Simulation summary

With r2SCAN, we obtain for BaCa₃Cu (space group No. 221) a mean interband ε2 from 800 to 2500 nm of 27. Calculations on Hf₂Ti₂C₃ (space group No. 12) with r2SCAN yield a theoretical band gap of 0.00 eV. With r2SCAN+rVV10 with HSE06 band edges, we obtain for Hg on Ba's site in BaHgSe2 (space group Pmc21) (site 2a at 0 0.39 0.32) a transition level above valence band (+2/0) of 0.01 eV, a transition level below conduction band (+2/0) of 1.56 eV, a transition level above valence band (0/-1) of 1.36 eV, a transition level below conduction band (0/-1) of 0.20 eV, a transition level above valence band (-1/-2) of 1.37 eV and a transition level below conduction band (-1/-2) of 0.20 eV. Calculations on BaRu₂O₄ (space group No. 59) with r2SCAN yield a shear modulus of 57 GPa and a Young's modulus of 147 GPa. With r2SCAN, we obtain for Mg₃Pd₂Ag₃ (space group No. 189) a quadrupole coupling size (Pd) of 25.0 MHz, a highest NQR line (Pd) of 7.50 MHz, a field gradient Vzz (Ag) of 4.75 ×10²¹ V/m² and a field gradient's asymmetry (Ag) of 0.24. Calculations on lanthanum scandium oxide (space group No. 194) with r2SCAN yield a mean Bader basin volume (La) of 17.9 Å³, a mean Bader basin volume (Sc) of 9.8 Å³ and a mean Bader basin volume (O) of 15.9 Å³. With r2SCAN, we obtain for MgNi₃B₂ (space group No. 181) a thermal expansion at 300 K (a) of 9.7 ppm/K, a thermal expansion at 300 K (b) of 9.7 ppm/K and a thermal expansion at 300 K (c) of 8.6 ppm/K. With r2SCAN, we obtain for HfCuGe (space group No. 194) a resistivity times mean free path along worst axis of 21.7 ×10⁻¹⁶ Ω m². With r2SCAN, we obtain for Sr₂CaNpN₄ (space group No. 42) a largest spin moment within a sphere of 1.05 μB. Calculations on ScCo₄Ga₃ (space group No. 123) with r2SCAN yield a unscreened plasma energy of free electrons of 3.71 eV, a least unscreened plasma energy over polarisations of 2.17 eV, a lowest plasmon of 17.28 eV, a sunlight absorbed by an opaque piece of 49 %, a daylight through a 10 nm film of 24 % and a width of hyperbolic range of 0.00 eV. Calculations on the Al_{Si} defect in X2-yttrium oxyorthosilicate (growth conditions giving the lowest defect formation energy) with r2SCAN with HSE06 band edges yield a formation energy with Fermi level at valence band top (charge +2) of 0.94 eV, a formation energy with Fermi level at valence band top (charge 0) of 1.80 eV and a formation energy with Fermi level at valence band top (charge -1) of 3.24 eV. With r2SCAN+rVV10, we obtain for SrGe₂As₂ (space group No. 105) a shear modulus of 29.7 GPa, a Young's modulus of 75.2 GPa, a Poisson ratio of 0.27, a density of 5.08 g/cm³, a hydrostatic bulk modulus of 53.5 GPa and a universal anisotropy index of 0.96. Calculations on Mn₅Al (space group No. 65) with r2SCAN yield a volume of 13.8 Å³ per atom. With r2SCAN+rVV10, we obtain for C₁₂H₁₀BrCuN₆ (space group No. 2) a field gradient Vzz (Cu) of 5.75 ×10²¹ V/m², a field gradient's asymmetry (Cu) of 0.21, a quadrupole coupling size (Cu) of 30.6 MHz, a highest NQR line (Cu) of 15.4 MHz, a field gradient Vzz (Br) of 10.5 ×10²¹ V/m² and a field gradient's asymmetry (Br) of 0.81. With r2SCAN, we obtain for CsMnHfS₃ (space group No. 63) a sizes of spin moments (with spin-orbit coupling, Mn) of 3.70 μB, a sizes of spin moments (with spin-orbit coupling, Hf) of 0.19 μB and a net spin moment (with spin-orbit coupling) of 4.00 μB per formula unit. With HSE06, we obtain for As on Ge's site next to Sb on Ge's site in rutile GeO2 (space group P42/mnm) a binding energy (positive if they attract) (Fermi level at the valence band's top) of -0.33 eV, a binding energy (positive if they attract) (Fermi level at mid-gap) of -0.33 eV, a binding energy (positive if they attract) (Fermi level at the conduction band's bottom) of 0.47 eV and a binding energy (positive if they attract) (between neutral defects) of 0.73 eV. Calculations on holes in Be2Si2AsP3 (space group C2) with r2SCAN with spin–orbit coupling yield a Seebeck coefficient at 300 K (doping 1e+18 per cm³) of 509 μV/K, a Seebeck coefficient at 300 K (doping 1e+19 per cm³) of 317 μV/K, a Seebeck coefficient at 300 K (doping 1e+20 per cm³) of 152 μV/K and a Seebeck coefficient at 300 K (doping 1e+21 per cm³) of 47 μV/K. With r2SCAN, we obtain for CaAg2Se4 (space group I41/a) a volume of 24.7 Å³ per atom. With r2SCAN+rVV10, we obtain for C₁₂H₂₂N₂O₂S₂ (space group No. 2) a formation energy of -0.22 eV per atom. With r2SCAN+U, we obtain for Ba₃Cr(BO₃)₃ (space group No. 148) a gap slope with pressure of 28.3 meV/GPa, a theoretical gap slope with log volume of -2.64 eV, a theoretical least direct gap slope with log volume of -2.40 eV, a log moment slope with log volume of 0.08 and a hydrostatic bulk modulus of 93.2 GPa. With r2SCAN, we obtain for V₂PdPt₃ (space group No. 25) a formation energy of -0.55 eV per atom. With r2SCAN+U, we obtain for tetratitanium heptaoxide (space group No. 1) a mean Bader basin volume (Ti) of 7.5 Å³ and a mean Bader basin volume (O) of 12.6 Å³. Calculations on ZnMoF5 (space group P21/c) with r2SCAN+U yield a formation energy of -2.65 eV per atom. Calculations on Sr3Mg5Zn6 (space group Immm) with r2SCAN yield a volume of 23.7 Å³ per atom.